Simulation summary

At the HSE level, orthorhombic HfPdGeSi (Pmn2₁, No. 31) shows a density of states within about 0.2 eV of the Fermi level of 0.298 states/eV per atom.
At the LDA (VWN) level, hexagonal Ta₃In₃Al₂ (P6̄2m, No. 189) shows a density of states within about 0.2 eV of the Fermi level of 0.518 states/eV per atom.